Q: What does r2SCAN give for the holmium zirconium nitride HoZrN2 (R-3m, rhombohedral)?
A: The unit cell volume (hexagonal axes) is 155.9 Å³, the number of atoms in the cell is 12 and the volume per atom is 12.99 Å³.

Q: What does rVV10 give for TiMo2S3Se3 (Cm, monoclinic)?
A: The unit cell volume is 364.4 Å³ and the number of formula units Z is 2.

Q: What does SCAN give for the indium gallium aluminum arsenide InGaAlAs3 (P3m1, trigonal)?
A: The unit cell volume (Z = 1) is 147.3 Å³.

Q: What does PBEsol give for Sc2IrPd (Fm-3m)?
A: The unit cell volume is 268.2 Å³ and the number of formula units Z is 4.

Q: What does r²SCAN+D3(BJ) give for the barium zirconium oxide BaZrO3 (Cmmm, orthorhombic)?
A: The unit cell volume is 302.1 Å³ and the number of formula units Z is 4.

Task: estimate the PET-OMAD-S (machine-learned potential) result for TaW3 (Fm-3m).
Answer: unit cell volume 257.5 Å³ and number of formula units Z 4

Task: estimate the B3LYP result for BAl6P6As (R3m, rhombohedral).
Answer: unit cell volume (hexagonal axes) 844.6 Å³ and number of formula units Z 3

Task: estimate the MACE-MPA-0 (machine-learned potential) result for the magnesium zinc oxide MgZn5O6 (Cm, monoclinic).
Answer: unit cell volume (24 atoms) 296.8 Å³

Task: estimate the PBEsol result for the sodium thallium copper telluride NaTlCu2Te2 (P-3m1, trigonal).
Answer: unit cell volume 150.4 Å³ and number of formula units Z 1

Q: What does PET-OMAD-S (machine-learned potential) give for InGa3Sb3As (R3m, rhombohedral)?
A: The unit cell volume (hexagonal axes) is 682.4 Å³ and the number of atoms in the cell is 24.

Task: estimate the PBEsol result for In2B4N3P3 (Cm).
Answer: unit cell volume (24 atoms) 280.8 Å³ and volume per atom 11.70 Å³

Q: What does PET-OMAD-S (machine-learned potential) give for the tantalum molybdenum arsenide TaMoAs2 (Imm2, orthorhombic)?
A: The unit cell volume (8 atoms) is 131.5 Å³.

Task: estimate the MACE-MPA-0 (machine-learned potential) result for the tantalum titanium vanadium carbide Ta3TiVC5 (I4mm, tetragonal).
Answer: unit cell volume 212.3 Å³, number of atoms in the cell 20 and volume per atom 10.62 Å³

Task: estimate the r2SCAN result for the barium calcium aluminum fluoride BaCaAlF7 (P2/c, monoclinic).
Answer: unit cell volume 538.8 Å³ and number of atoms in the cell 40

Q: What does PBE give for cubic CdSe (F-43m, cubic)?
A: The unit cell volume (8 atoms) is 238.6 Å³ and the volume per atom is 29.82 Å³.

Task: estimate the r2SCAN result for Zr5GaSn2 intermetallic (I4/mcm, tetragonal).
Answer: unit cell volume 691.8 Å³ and number of formula units Z 4

Task: estimate the r2SCAN result for CaGeAs2O8 (C2/m, monoclinic).
Answer: unit cell volume (24 atoms) 297.6 Å³

Q: What does PBEsol give for ZnSiN2 (R-3m, rhombohedral)?
A: The unit cell volume (hexagonal axes) is 102.5 Å³ and the number of formula units Z is 3.

Task: estimate the MACE-MPA-0+D3(BJ) (machine-learned potential) result for the lutetium scandium iridium oxide Lu4Sc2IrO12 (P1, triclinic).
Answer: unit cell volume 232.0 Å³ and number of atoms in the cell 19

Task: estimate the PBEsol result for the nickel niobium phosphide NiNbP2 (P63/mmc, hexagonal).
Answer: unit cell volume (Z = 2) 109.7 Å³

Q: What does PBE give for PbTiO2Se (P4/mmm)?
A: The unit cell volume (Z = 1) is 84.41 Å³.

Q: What does r2SCAN give for the thallium gallium oxide TlGaO2 (Ima2, orthorhombic)?
A: The unit cell volume is 251.2 Å³, the number of formula units Z is 4 and the volume per atom is 15.70 Å³.

Task: estimate the MACE-MPA-0 (machine-learned potential) result for FeGaSn (Pmmm) (remark: not the ground state).
Answer: unit cell volume 53.04 Å³ and number of formula units Z 1

Task: estimate the r²SCAN+U result for the calcium vanadium oxide CaVO3 (P-1, triclinic).
Answer: unit cell volume 119.0 Å³ and number of atoms in the cell 10